Computed values

Within r2SCAN, K2Mg[B6O7(OH)6]2·4H2O (P-1) is found to have a K 3p orbital occupancy per atom of 6.0, a centroid of the occupied K 3p PDOS (E$_{VBM}$ = 0) of -10.76 eV, a H 1s orbital occupancy per atom of 0.4, a centroid of the occupied H 1s PDOS (E$_{VBM}$ = 0) of -6.32 eV, a B 2p orbital occupancy per atom of 1.1 and a centroid of the occupied B 2p PDOS (E$_{VBM}$ = 0) of -5.07 eV. Tl$_{2}$Ba$_{3}$SrCu$_{2}$HgO$_{10}$ (I4mm, no. 107) was studied in r2SCAN+U, where its Tl 6s orbital occupancy per atom equals 1.0, its centroid of the occupied Tl 6s PDOS (E$_{VBM}$ = 0) equals -6.84 eV, its Tl 6p orbital occupancy per atom equals 0.7, its centroid of the occupied Tl 6p PDOS (E$_{VBM}$ = 0) equals -4.40 eV, its Ba 5p orbital occupancy per atom equals 5.9 and its centroid of the occupied Ba 5p PDOS (E$_{VBM}$ = 0) equals -11.63 eV. Within r2SCAN+rVV10, C13H11N (P21) is found to have a C 2p orbital occupancy per atom of 2.8, a centroid of the occupied C 2p PDOS (E$_{VBM}$ = 0) of -5.26 eV, a H 1s orbital occupancy per atom of 0.7, a centroid of the occupied H 1s PDOS (E$_{VBM}$ = 0) of -6.32 eV, a N 2p orbital occupancy per atom of 3.7 and a centroid of the occupied N 2p PDOS (E$_{VBM}$ = 0) of -6.39 eV. Zr$_{2}$AgIn (I4/mmm, no. 139) was studied in r2SCAN, where its Zr 4d orbital occupancy per atom equals 3.1, its mean energy of the filled zirconium 4d states measured from the Fermi level equals -1.65 eV, its Ag 4d orbital occupancy per atom equals 9.7, its mean energy of the filled silver 4d states measured from the Fermi level equals -5.10 eV, its In 5s orbital occupancy per atom equals 1.2 and its mean energy of the filled indium 5s states measured from the Fermi level equals -6.08 eV. Within r2SCAN, monoclinic penkvilksite (Na$_{2}$TiSi$_{4}$O$_{11}$·2H$_{2}$O) is found to have a Ti 3d orbital occupancy per atom of 1.9, a centroid of the occupied Ti 3d PDOS (E$_{VBM}$ = 0) of -3.10 eV, a H 1s orbital occupancy per atom of 0.4, a centroid of the occupied H 1s PDOS (E$_{VBM}$ = 0) of -6.37 eV, a Si 3p orbital occupancy per atom of 0.9 and a centroid of the occupied Si 3p PDOS (E$_{VBM}$ = 0) of -4.46 eV. Within r2SCAN+rVV10, Cu$_{2}$SnTe$_{3}$ (Fdd2, no. 43) is found to have a Cu 3d orbital occupancy per atom of 9.8, a mean energy of the filled copper 3d states measured from the Fermi level of -2.71 eV, a Sn 5s orbital occupancy per atom of 1.5, a mean energy of the filled tin 5s states measured from the Fermi level of -8.44 eV, a Sn 5p orbital occupancy per atom of 2.2 and a Te 5s orbital occupancy per atom of 1.8. Cd$_{4}$Al$_{6}$O$_{12}$Te (I$\bar{4}$3m, no. 217) was studied in r2SCAN, where its Cd 4d orbital occupancy per atom equals 9.9, its centroid of the occupied Cd 4d PDOS (E$_{VBM}$ = 0) equals -6.37 eV, its Al 3p orbital occupancy per atom equals 0.7, its centroid of the occupied Al 3p PDOS (E$_{VBM}$ = 0) equals -3.08 eV, its O 2p orbital occupancy per atom equals 5.3 and its centroid of the occupied O 2p PDOS (E$_{VBM}$ = 0) equals -2.20 eV. CuInZrS$_{3}$ (P2$_{1}$/m, no. 11) was studied in r2SCAN, where its S 3p orbital occupancy per atom equals 4.7 and its centroid of the occupied S 3p PDOS (E$_{VBM}$ = 0) equals -3.41 eV. C$_{15}$H$_{14}$N$_{2}$O$_{6}$ (P$\bar{1}$, no. 2) was studied in r2SCAN+rVV10, where its N 2p orbital occupancy per atom equals 2.6 and its centroid of the occupied N 2p PDOS (E$_{VBM}$ = 0) equals -6.59 eV. Within r2SCAN, V$_{4}$CrRu$_{5}$ (P4/mmm, no. 123) is found to have a V 3d orbital occupancy per atom of 3.8, a mean energy of the filled vanadium 3d states measured from the Fermi level of -2.88 eV, a Cr 3d orbital occupancy per atom of 4.9, a mean energy of the filled chromium 3d states measured from the Fermi level of -1.86 eV, a Ru 4d orbital occupancy per atom of 7.3 and a mean energy of the filled ruthenium 4d states measured from the Fermi level of -3.44 eV. Sr2Au2SbP (P-6m2) was studied in r2SCAN+rVV10, where its P 3p orbital occupancy per atom equals 4.4 and its mean energy of the filled phosphorus 3p states measured from the Fermi level equals -3.46 eV. Sr2CaPdPt8 (R-3m) was studied in r2SCAN, where its Pd 4d orbital occupancy per atom equals 9.4, its mean energy of the filled palladium 4d states measured from the Fermi level equals -2.92 eV, its Pt 5d orbital occupancy per atom equals 9.1 and its mean energy of the filled platinum 5d states measured from the Fermi level equals -3.19 eV.